DFT results

crystal & space group & method & result \\
\hline
NaCu2SbCl6 & R-3 & r²SCAN+SOC & spin-splitting energy ΔE (VB) 0.00 meV; α (VB spin splitting) 0.00 eV Å; conduction band spin-splitting energy 0.00 meV; coefficient α of the linear-in-k spin splitting in the conduction band 0.00 eV Å \\
orthorhombic Bi₂CaO₄ & Fdd2 & r²SCAN+SOC & spin-splitting energy ΔE (VB) 1 meV; conduction band spin-splitting energy 0.00 meV; coefficient α of the linear-in-k spin splitting in the conduction band 0.12 eV Å \\
monoclinic Zn₅CsCl₁₁ & C2/m & r²SCAN+SOC & spin-splitting energy ΔE (VB) 0.00 meV; α (VB spin splitting) 0.00 eV Å; conduction band spin-splitting energy 0.00 meV; coefficient α of the linear-in-k spin splitting in the conduction band 0.00 eV Å \\
trigonal RhInRb₂O₄ & P-3m1 & r²SCAN+SOC & spin-splitting energy ΔE (VB) 0.00 meV; α (VB spin splitting) 0.00 eV Å; conduction band spin-splitting energy 0.00 meV; coefficient α of the linear-in-k spin splitting in the conduction band 0.00 eV Å \\
orthorhombic CdSHCl & Pmn2₁ & r²SCAN+SOC & spin-splitting energy ΔE (VB) 0.00 meV; conduction band spin-splitting energy 0.00 meV \\
monoclinic C₁₃H₅F₅O₂ & P2₁ & r²SCAN+SOC & spin-splitting energy ΔE (VB) 0.00 meV; conduction band spin-splitting energy 0.00 meV \\
RhTeI & P21/m & r²SCAN+SOC & spin-splitting energy ΔE (VB) 0.00 meV; α (VB spin splitting) 0.00 eV Å; conduction band spin-splitting energy 0.00 meV; coefficient α of the linear-in-k spin splitting in the conduction band 0.00 eV Å \\
tetragonal Ga₉Rb₂Cs & I-4m2 & r²SCAN+SOC & spin-splitting energy ΔE (VB) 25 meV; conduction band spin-splitting energy 0.00 meV; coefficient α of the linear-in-k spin splitting in the conduction band 0.16 eV Å \\
tetragonal ordered Hf₀.₇₅Ti₀.₂₅O₂ & I-42m & r²SCAN+SOC & spin-splitting energy ΔE (VB) 0.00 meV; conduction band spin-splitting energy 0.00 meV \\
Tl2PbI4 & C2/m & r²SCAN+SOC & spin-splitting energy ΔE (VB) 0.00 meV; α (VB spin splitting) 0.00 eV Å; conduction band spin-splitting energy 0.00 meV; coefficient α of the linear-in-k spin splitting in the conduction band 0.00 eV Å \\
monoclinic C₁₃H₁₁N₇O₃ & P2/c & r²SCAN+SOC & spin-splitting energy ΔE (VB) 0.00 meV; α (VB spin splitting) 0.00 eV Å; conduction band spin-splitting energy 0.00 meV; coefficient α of the linear-in-k spin splitting in the conduction band 0.00 eV Å \\
SrCF & C2/m & r²SCAN+SOC & spin-splitting energy ΔE (VB) 0.00 meV; α (VB spin splitting) 0.00 eV Å; conduction band spin-splitting energy 0.00 meV; coefficient α of the linear-in-k spin splitting in the conduction band 0.00 eV Å \\
tetragonal Zr₂Ra₃S₇ & I4/mmm & r²SCAN+SOC & spin-splitting energy ΔE (VB) 0.00 meV; α (VB spin splitting) 0.00 eV Å; conduction band spin-splitting energy 0.00 meV; coefficient α of the linear-in-k spin splitting in the conduction band 0.00 eV Å \\
orthorhombic Ca₃GeS₄ & Pmm2 & r²SCAN+SOC & spin-splitting energy ΔE (VB) 9 meV; α (VB spin splitting) 0.14 eV Å; conduction band spin-splitting energy 51 meV; coefficient α of the linear-in-k spin splitting in the conduction band 0.57 eV Å \\
chopinite Mg₃P₂O₈ & P2₁/c & r²SCAN+SOC & spin-splitting energy ΔE (VB) 0.00 meV; α (VB spin splitting) 0.00 eV Å; conduction band spin-splitting energy 0.00 meV; coefficient α of the linear-in-k spin splitting in the conduction band 0.00 eV Å \\
C6H4CsNO3 & P21/c & r²SCAN+SOC & spin-splitting energy ΔE (VB) 0.00 meV; α (VB spin splitting) 0.00 eV Å; conduction band spin-splitting energy 0.00 meV; coefficient α of the linear-in-k spin splitting in the conduction band 0.00 eV Å \\
orthorhombic Y₂Li₃CsS₅ & Cmcm & r²SCAN+SOC & spin-splitting energy ΔE (VB) 0.00 meV; α (VB spin splitting) 0.00 eV Å; conduction band spin-splitting energy 0.00 meV; coefficient α of the linear-in-k spin splitting in the conduction band 0.00 eV Å \\
Ag2B4O7 & P-1 & r²SCAN+SOC & spin-splitting energy ΔE (VB) 0.00 meV; α (VB spin splitting) 0.00 eV Å; conduction band spin-splitting energy 0.00 meV; coefficient α of the linear-in-k spin splitting in the conduction band 0.00 eV Å \\
orthorhombic LaSrAsO & Pmc2₁ & r²SCAN+SOC & spin-splitting energy ΔE (VB) 0.00 meV; α (VB spin splitting) 0.20 eV Å; conduction band spin-splitting energy 0.00 meV; coefficient α of the linear-in-k spin splitting in the conduction band 0.18 eV Å \\
CsPbAsO4 & P21/m & r²SCAN+SOC & spin-splitting energy ΔE (VB) 0.00 meV; α (VB spin splitting) 0.00 eV Å; conduction band spin-splitting energy 0.00 meV; coefficient α of the linear-in-k spin splitting in the conduction band 0.00 eV Å \\
monoclinic HfY₂K₂Se₆ & C2/m & r²SCAN+SOC & spin-splitting energy ΔE (VB) 0.00 meV; α (VB spin splitting) 0.00 eV Å; conduction band spin-splitting energy 0.00 meV; coefficient α of the linear-in-k spin splitting in the conduction band 0.00 eV Å \\
orthorhombic Cu₂Bi₅Rb₃S₁₀ & Pnnm & r²SCAN+SOC & spin-splitting energy ΔE (VB) 0.00 meV; α (VB spin splitting) 0.00 eV Å; conduction band spin-splitting energy 0.00 meV; coefficient α of the linear-in-k spin splitting in the conduction band 0.00 eV Å \\
triclinic C₁₂H₁₄Cl₂N₂OSZn & P-1 & r²SCAN+SOC & spin-splitting energy ΔE (VB) 0.00 meV; α (VB spin splitting) 0.00 eV Å; conduction band spin-splitting energy 0.00 meV; coefficient α of the linear-in-k spin splitting in the conduction band 0.00 eV Å \\
trigonal RhAgSrF₆ & P312 & r²SCAN+SOC & spin-splitting energy ΔE (VB) 45 meV; conduction band spin-splitting energy 18 meV \\